Calculated properties

| formula | symmetry | case | theory | γ_avg [J/m2] | mean surface stress (fxx + fyy)/2 (tension positive) [N/m] |
|---|---|---|---|---|---|
| (0001) NiAuBi₂ surface | P3̄m1 | terminated by Bi over Ni and, on the other side, terminated by Au over Bi | r2SCAN meta-GGA | 0.79 | 1.2 |